First-principles data

[r2SCAN] cubic BaNiGe (barium nickel germanide) [P2_13, No. 198]: rigidity modulus = 28.1 GPa, modulus of elasticity = 73.4 GPa, transverse contraction ratio = 0.31, crystal density = 6.31 g/cm^3, inverse volume compressibility = 63.0 GPa, Ranganathan–Ostoja-Starzewski anisotropy index = 0.03
[r2SCAN] HgCd4Te5 [I-4], (120) surface: E_vac − E_VBM = 5.42 eV
[r2SCAN] tetragonal Ir1 La1 O1 Si1 [P4/nmm, No. 129], partner: MgO(001): r²SCAN work of adhesion W_ad with MgO(001) = 1.13 J/m²
[r2SCAN] monoclinic LiCa2InO4 (lithium calcium indium oxide) [P2/m, No. 10]: formation enthalpy = -2.53 eV per atom
[r2SCAN] tetragonal La-Sc-Pd compound LaScPd2 [P4/mmm, No. 123]: ε_2 at 3 eV excluding the intraband (Drude) term = 7.8, ε_2 at 5 eV excluding the intraband (Drude) term = 9.0
[r2SCAN+U+rVV10] USb2O6 [C2/m]: exfoliation energy per unit area = 35.7 meV/Å^2, exfoliation energy E_exf (dispersion term omitted) = 17.51 meV/Å^2
[r2SCAN] CuSnF6 [P-1], (032) surface, ending in 3 F over CuSn, from the bulk band edges: E_vac − E_VBM = 8.32 eV
[r2SCAN] monoclinic Pt5Te4 (platinum telluride) [P2_1/c, No. 14]: formation enthalpy = -0.34 eV per atom
[r2SCAN] tetragonal Zr-Pt-Ni-In compound Zr2PtNi3In2 [P-4m2, No. 115]: formation enthalpy = -0.55 eV per atom
[r2SCAN] V2CuSn [P4/nmm]: maximum atomic magnetic moment μ_max = 2.27 Bohr magnetons, magnetic polarization J = 0.00 T, absolute spin polarisation at the Fermi level = 0.00 %
[PBE0] rhombohedral perovskite LaAlO3, pair made of F substituting for O and Mg substituting for Al (remark: a level of F_O–Mg_Al may be missing): binding energy E_b for (F_O-Mg_Al)[+2] from F_O[+1] + Mg_Al[+1] (> 0 is attractive) = 0.21 eV, binding energy E_b for (F_O-Mg_Al)[+1] from F_O[+1] + Mg_Al[0] (> 0 is attractive) = 0.33 eV, binding energy E_b for (F_O-Mg_Al)[0] from F_O[+1] + Mg_Al[-1] (> 0 is attractive) = 0.41 eV
[PET-MAD-S 1.6 (machine-learned potential)] orthorhombic Al2 Ga2 N3 P1 [Cmm2, No. 35], (001) biaxial strain, ε = +1%: wavenumber of the lowest-lying optical phonon at the Brillouin zone centre (negative if imaginary) = 158.5 cm^-1
[GAM] rhombohedral ordered Hg0.8Zn0.2Se0.2Te0.8 [R3m, No. 160], uniaxially strained by +0.5% along [0001]: volume = 36.6 A^3/atom
[r2SCAN] orthorhombic La-Ni-Pt compound La3NiPt3 [Imm2, No. 44]: formation enthalpy = -1.03 eV per atom
[HSE06+BSE] orthorhombic ScNbO4 (scandium niobium oxide) [Cmc2_1, No. 36], (001) biaxial strain, ε = +1.6%: binding energy of the first direct exciton = 0.551 eV, refractive index at 589 nm including excitonic effects = 2.289
[r2SCAN+rVV10] monoclinic AuRhCl4 (gold rhodium chloride) [C2/c, No. 15]: hole mass m_h at 4 degrees from [10−1] = 2.8 m0, hole mass m_h at 2 degrees from [101] = 9.2 m0, effective hole mass parallel to b = 31 m0
[r2SCAN] tetragonal ordered CdTe0.5Se0.5 [I-42d, No. 122]: ordinary refractive index = 2.657, n_c = 2.665
[r2SCAN+rVV10] tetragonal Br5 Cl1 Rb2 Sn1 [I4mm, No. 107]: V_zz at the Rb nucleus = 0.38 ×10²¹ V/m², asymmetry parameter of the electric field gradient at Rb = 0.03, Rb NQCC (absolute value) = 1.22 MHz, highest Rb NQR frequency = 0.609 MHz, V_zz at the Sn nucleus = -0.117 ×10²¹ V/m², asymmetry parameter of the electric field gradient at Sn = 0.00
[r2SCAN] CaAg5 [F-43m]: mean atoms-in-molecules (AIM) charge on Ca = 1.43 e, mean atoms-in-molecules (AIM) charge on Ag = -0.29 e
[r2SCAN+rVV10 with HSE06 band edges] Ca2ZnN2(001)/BaSnO3(100): valence band offset of the film with respect to the substrate = 2.41 eV, conduction band offset of the film with respect to the substrate = 1.42 eV
[PBEsol] Cu2Ta3 [P-3m1]: average DOS within approximately ±0.2 eV of the Fermi level = 0.680 states/eV per atom, elastic stiffness coefficient c11 = 205.4 GPa, elastic stiffness coefficient c12 = 212.5 GPa, elastic stiffness coefficient c13 = 141.3 GPa, elastic stiffness coefficient c33 = 276.9 GPa, elastic stiffness coefficient c44 = 42.84 GPa
[HSE06] wurtzite GaN, pair made of Li substituting for Ga and Zn substituting for Ga (remark: the host may rearrange around Li_Ga–Zn_Ga(+1); a lower state of Li_Ga–Zn_Ga(+1) may be missing; the host may rearrange around Li_Ga–Zn_Ga(0)): donor level (0/+1) above E_v = 0.58 eV, donor level (0/+1) below E_c = 2.62 eV
[r2SCAN] hexagonal Hg2 I1 Na1 O2 [P6_222, No. 180], at a temperature of 300 K: v_median of heat carriers along the axis of smallest κ = 1.1 km s⁻¹, median heat-carrier lifetime in the least thermally conductive direction = 16 ps
[r2SCAN] tetragonal Ni-Pt-In compound NiPt6In [P4/mmm, No. 123]: magnetic moment per atom = 0.00 μB/atom